Calculated properties

Calculations on the titanium vanadium carbide Ti2V2C3 [C2/m] with r2SCAN yield a Re εr at 633 nm wavelength of 2.3 and an imaginary part of the dielectric function at 633 nm of 19.

Calculations on La15Mg4Al [P4/mmm] with r2SCAN yield a Re εr at 633 nm wavelength of -14 and an imaginary part of the dielectric function at 633 nm of 25.

With r2SCAN, we obtain for the Ag-Au-Zn compound Ag5Au4Zn2 [P2/m] a Re εr at 633 nm wavelength of -16 and an imaginary part of the dielectric function at 633 nm of 9.0.

With r2SCAN, we obtain for the strontium platinum tin germanide Sr2Pt4Sn3Ge [P-4m2] a Re εr at 633 nm wavelength of -10 and an imaginary part of the dielectric function at 633 nm of 13.

Calculations on the Mg-Rh-Bi compound MgRh2Bi4 [R-3m] with r²SCAN+rVV10 yield a Re εr at 633 nm wavelength of -7.0 and an imaginary part of the dielectric function at 633 nm of 20.

With r2SCAN, we obtain for the Y-Mg-Pd-Ga compound YMgPdGa [F-43m] a Re εr at 633 nm wavelength of -3.5 and an imaginary part of the dielectric function at 633 nm of 7.2.

Calculations on Ca4Pt2Ag [R-3m] with r2SCAN yield a Re εr at 633 nm wavelength of -6.5 and an imaginary part of the dielectric function at 633 nm of 18.

Calculations on Y3Hf3Rh9Si2 [P-62m] with r2SCAN yield a Re εr at 633 nm wavelength of -3.1 and an imaginary part of the dielectric function at 633 nm of 17.